Crystal & Space group & System & Theory & Remark & Highest power factor over relaxation time (300 K) [×10¹⁰ W/(m K² s)] & Highest power factor over relaxation time (600 K) [×10¹⁰ W/(m K² s)] & Highest power factor over relaxation time (900 K) [×10¹⁰ W/(m K² s)] \\
\hline
SnGeS2 & Pmc21 & holes & r²SCAN+SOC & The undoped crystal's own electrons and holes change the coefficient by 10 μV/K or more up to 10¹⁸ per cm³ at 900 K, and the second set's often at heavier doping and lower temperature too. Those values hang on the gap, and on giving electrons and holes the same relaxation time. r2SCAN usually makes a gap too narrow. HSE06 gives these bands a gap of 1.28 eV & 9.2 & 30 & 50 \\
Sn$_{2}$AgAs$_{3}$ & Cc & n-type conduction & r²SCAN+SOC & The undoped crystal's own electrons and holes change the coefficient by 10 μV/K or more up to 10¹⁹ per cm³ at 300 K, up to 10²⁰ at 600 K and up to 10²⁰ at 900 K, and the second set's often at heavier doping and lower temperature too. Those values, of which some even have their sign reversed, hang on the overlap, and on giving electrons and holes the same relaxation time. r2SCAN can close a real gap. HSE06 gives these bands a gap of 0.04 eV & 7.7 & 26 & 48 \\